Calculated properties

orthorhombic Cd3HgS2Se2 (Pmm2, #25), +1.5% biaxial strain in the (100) plane; PBEsol; strain energy: 2.876 meV/atom; mean in-plane normal stress in the tension-positive convention: 1.248 GPa